Calculated properties

| compound | space group | functional | MLIP-relaxed volume (no DFT relaxation) [Å³/atom] | MLFF formation energy E_form of the MLFF-optimised structure without DFT re-optimisation [eV per atom] | machine-learned force field energy above the hull of competing phases (MLFF-optimised geometry, not optimised by DFT) [meV per atom] |
|---|---|---|---|---|---|
| Al3ScC2N | P63/mmc | a learned potential, on a structure that the potential relaxed and DFT didn't | 11.05 | -0.719 | 158 |